Computed values

Within r²SCAN, rhombohedral Cd2BiSbO6 (R-3, #148) (keeping the Zn2BiSbO6 lattice) is found to have a lowest optical phonon at the zone centre (negative if imaginary) of 77.80 cm⁻¹, a mean electronic relative permittivity of 4.738, a long-wavelength refractive index (mean over directions) of 2.177 and a birefringence (extraordinary less ordinary index) of 0.092.

beta-brass (CuZn) (+1.5% equibiaxial strain in (111)) was studied in PET-OMAD-S (machine-learned potential), where its lowest optical phonon at the zone centre (negative if imaginary) equals 186.9 cm⁻¹.

tetragonal MgCdSe2 (P-4m2, #115) (+0.75% equibiaxial strain in (100)) was studied in r²SCAN, where its lowest optical phonon at the zone centre (negative if imaginary) equals 40.82 cm⁻¹, its mean electronic relative permittivity equals 5.208 and its long-wavelength refractive index (mean over directions) equals 2.282.

Within MACE-MPA-0 (machine-learned potential), NaLa2CsTe4 (P2/m) is found to have a lowest optical phonon at the zone centre (negative if imaginary) of 27.67 cm⁻¹.

Within GGA-PBEsol, trigonal Mg3RhCu2 (P-3m1, #164) is found to have a lowest optical phonon at the zone centre (negative if imaginary) of 91.59 cm⁻¹, a resistivity from phonons at 300 K (in the basal plane) of 7.962 μΩ cm, a resistivity from phonons at 300 K (along c) of 7.467 μΩ cm, an electron-phonon coupling constant λ of 0.291 and an electrons' mean free path at 300 K of 12.25 nm.

Zn6Se5O (Pm) (on the lattice of Zn6S5O) was studied in SevenNet-0 (machine-learned potential), where its lowest optical phonon at the zone centre (negative if imaginary) equals 32.48 cm⁻¹.

Within r²SCAN, hexagonal WAlB4 (P6/mmm, #191) is found to have a lowest optical phonon at the zone centre (negative if imaginary) of 120.5 cm⁻¹.

PbC2O4 (C2/c) (on the lattice of SnC2O4) was studied in rVV10, where its lowest optical phonon at the zone centre (negative if imaginary) equals 64.25 cm⁻¹.

trigonal Hf2C (P-31m, #162) (keeping the Nb2C lattice) was studied in r²SCAN, where its lowest optical phonon at the zone centre (negative if imaginary) equals 64.74 cm⁻¹.

Pt6AgSb (Fm-3m) (on the lattice of Pt6CuSb) was studied in PET-OMat-S (machine-learned potential), where its lowest optical phonon at the zone centre (negative if imaginary) equals 33.47 cm⁻¹.

Within PET-OMAD-S (machine-learned potential), tetragonal RuPt2Cd (P4/mmm, #123) is found to have a lowest optical phonon at the zone centre (negative if imaginary) of 80.05 cm⁻¹.

tetragonal indium arsenide (P4/nmm, #129) was studied in r2SCAN+rVV10, where its lowest optical phonon at the zone centre (negative if imaginary) equals 56.90 cm⁻¹.

Within HSE, tetragonal TiAgAu (I4mm, #107) is found to have a lowest optical phonon at the zone centre (negative if imaginary) of 124.6 cm⁻¹.

Within r2SCAN+D3(BJ), trigonal Bi4Sb2S3 (P-3m1, #164) (+2.25% biaxial strain parallel to (0001), zero out-of-plane strain) is found to have a lowest optical phonon at the zone centre (negative if imaginary) of -78.23 cm⁻¹.

tetragonal CaMgP (I4/mmm, #139) was studied in MACE-MPA-0 (machine-learned potential), where its lowest optical phonon at the zone centre (negative if imaginary) equals 121.3 cm⁻¹.

GeSi3 (I-42d) (-1.5% uniaxial strain along [100]) was studied in GGA-PBEsol, where its lowest optical phonon at the zone centre (negative if imaginary) equals 106.1 cm⁻¹.

monoclinic KLiTl2O2 (Cm, #8) was studied in MACE-MPA-0 (machine-learned potential), where its lowest optical phonon at the zone centre (negative if imaginary) equals 49.12 cm⁻¹.

Within r²SCAN, AgAl2O3I (Cm) is found to have a lowest optical phonon at the zone centre (negative if imaginary) of 39.34 cm⁻¹.

ScZrSnC (P-3m1) was studied in GGA-PBEsol, where its lowest optical phonon at the zone centre (negative if imaginary) equals 64.50 cm⁻¹ and its resistivity from phonons at 300 K (along c) equals 102.3 μΩ cm.

Within r2SCAN+D3(BJ)-ATM, tetragonal MgY2ZrN4 (I-42m, #121) (keeping the MgIn2ZrN4 lattice) is found to have a lowest optical phonon at the zone centre (negative if imaginary) of 175.9 cm⁻¹, a mean electronic relative permittivity of 6.034, a long-wavelength refractive index (mean over directions) of 2.456 and a birefringence (extraordinary less ordinary index) of 0.059.

Within r²SCAN, Ba2LaSbO6 (R-3) is found to have a lowest optical phonon at the zone centre (negative if imaginary) of 34.79 cm⁻¹, a mean electronic relative permittivity of 4.013, a long-wavelength refractive index (mean over directions) of 2.003 and a birefringence (extraordinary less ordinary index) of -0.021.

HfSSe (P3m1) (+1% biaxial strain in the (0001) plane) was studied in r2SCAN+D3(BJ), where its lowest optical phonon at the zone centre (negative if imaginary) equals 14.42 cm⁻¹.

tetragonal Ca2PtAuN (P4/mmm, #123) was studied in SevenNet-l3i5 (machine-learned potential), where its lowest optical phonon at the zone centre (negative if imaginary) equals 29.07 cm⁻¹.

paramontroseite VO2 (Pnma) (+2% biaxial strain in the (001) plane) was studied in r²SCAN, where its lowest optical phonon at the zone centre (negative if imaginary) equals -84.71 cm⁻¹.